According to r2SCAN+rVV10, Ca₂GeSe₃ [#71] has an E_form of -1.6 eV/atom.
At the r2SCAN+rVV10 level, NaHgNpCl6 [P312] shows an E_form of -1.8 eV/atom.